Calculated properties

r²SCANh gives RaTi5O11 in P21/c a volume of the conventional unit cell (Z = 4) of 811.2 Å³. r²SCAN gives FeAlSn in I4mm a volume of the conventional unit cell of 92.65 Å³ and a number of atoms in the cell of 6. DFT-LDA predicts that AlAs4B3 in Amm2 has a volume of the conventional unit cell (16 atoms) of 247.7 Å³ and a volume per atom of 15.48 Å³. RPBE predicts that C2Nb2STa2Te in Pmm2 has a volume of the conventional unit cell of 122.7 Å³, a number of formula units Z of 1 and a volume per atom of 15.34 Å³. MACE-MPA-0 (machine-learned potential) predicts that the cesium manganese phosphide CsMn2P2 in I4/mmm has a volume of the conventional unit cell (Z = 2) of 214.8 Å³. r²SCAN+D3(BJ)-ATM predicts that O3P2Zr3 in Cmcm has a volume of the conventional unit cell of 561.9 Å³ and a number of formula units Z of 4. GGA-PBEsol gives YCuZnAl2 intermetallic in I4mm a volume of the conventional unit cell (10 atoms) of 173.6 Å³. r²SCAN gives CSi3 in Fmm2 a volume of the conventional unit cell (16 atoms) of 247.0 Å³ and a volume per atom of 15.44 Å³.